{"formula": "BiNiTeO6", "sg": "P-31c, no. 163", "xc": "DFT-r2SCAN", "unit cell volume [Å³]": 226.6, "number of atoms in the cell": 18}
{"formula": "SrIn4AgPd2", "sg": "Immm, no. 71", "xc": "HISS", "unit cell volume [Å³]": 357.6, "number of formula units Z": 2}
{"formula": "zinc-blende SiGe", "xc": "GFN1-xTB (tight binding)", "cell volume (8 atoms) [Å³]": 185.1}
{"formula": "Ca2FeSbO6", "sg": "P4/mmm, no. 123", "xc": "SevenNet-0 (machine-learned potential)", "unit-cell volume [Å³]": 124.9, "number of atoms in the cell": 10, "volume per atom [Å³]": 12.49}
{"formula": "WPt2Te6", "sg": "C2/m, no. 12", "xc": "DFT-PBEsol", "cell volume V [Å³]": 450.1, "number of atoms in the cell": 18}
{"formula": "CsInS2", "sg": "R-3m, no. 166", "xc": "LAK", "cell volume (hexagonal axes, Z = 3) [Å³]": 334.5}
{"formula": "RbCuC2", "sg": "P4_2/mmc, no. 131", "xc": "PET-OMat-S (machine-learned potential)", "unit cell volume (8 atoms) [Å³]": 205.8}
{"formula": "AlB2-type ZrB2", "xc": "PET-OMAD-S (machine-learned potential)", "volume of the unit cell [Å³]": 30.23, "number of atoms in the cell": 3}
{"formula": "Mg4HfNb3N8", "sg": "R-3m, no. 166", "xc": "DFT-r2SCAN", "unit cell volume (hexagonal axes, Z = 3) [Å³]": 509.3}
{"formula": "NaCaC8", "sg": "Cmmm, no. 65", "xc": "r2SCAN+rVV10", "volume of the conventional unit cell [Å³]": 199.8, "number of formula units Z": 2}
{"formula": "LaPtAl", "sg": "P6_3/mmc, no. 194", "xc": "DFT-r2SCAN", "conventional cell volume (6 atoms) [Å³]": 140.1, "volume per atom [Å³]": 23.35}
{"formula": "MgSeO3·H2O", "sg": "P1, no. 1", "xc": "r2SCAN+U", "cell volume V (16 atoms) [Å³]": 186.2}
{"formula": "MgBeZn2Te4", "sg": "P3m1, no. 156", "xc": "r2SCAN+D3(BJ)-ATM", "unit cell volume [Å³]": 223.4, "number of atoms in the cell": 8, "volume per atom [Å³]": 27.93}
{"formula": "MgInGa2", "sg": "Cmcm, no. 63", "xc": "DFT-r2SCAN", "volume of the unit cell [Å³]": 336.3, "number of formula units Z": 4}
{"formula": "Ti2WAl3", "sg": "Cmmm", "xc": "DFT-r2SCAN", "unit cell volume (12 atoms) [Å³]": 187.4}
{"formula": "CaN2", "sg": "I4/mmm, no. 139", "xc": "PET-OMAD-S (machine-learned potential)", "unit-cell volume (Z = 2) [Å³]": 74.11}
{"formula": "ScB2N3", "sg": "P3m1, no. 156", "xc": "rev-vdW-DF2", "cell volume V [Å³]": 110.9, "number of formula units Z": 2}
{"formula": "ZnIn2Se4", "sg": "Aem2, no. 39", "xc": "PET-MAD-S 1.6 (machine-learned potential)", "unit cell volume (28 atoms) [Å³]": 767.6}
{"formula": "Be2ZnTe3", "sg": "Cc, no. 9", "xc": "MACE-MPA-0 (machine-learned potential)", "unit cell volume (24 atoms) [Å³]": 604.0}
{"formula": "MgSc3Au2", "sg": "P4/mmm, no. 123", "xc": "DFT-r2SCAN", "conventional cell volume [Å³]": 123.6, "number of atoms in the cell": 6}
{"formula": "Mg3CdZn2S6", "sg": "Cm, no. 8", "xc": "DFT-PBEsol", "unit cell volume (24 atoms) [Å³]": 522.2}
{"formula": "Na5Li4Ta3S12", "sg": "I-42m, no. 121", "xc": "DFT-r2SCAN", "unit cell volume (Z = 2) [Å³]": 1193}
{"formula": "TaNb3V2N6", "sg": "P3m1, no. 156", "xc": "DFT-PBE", "conventional cell volume [Å³]": 122.8, "number of formula units Z": 1}
{"formula": "HgIBr", "sg": "Pmmn, no. 59", "xc": "rev-vdW-DF2", "volume of the conventional unit cell (6 atoms) [Å³]": 221.0}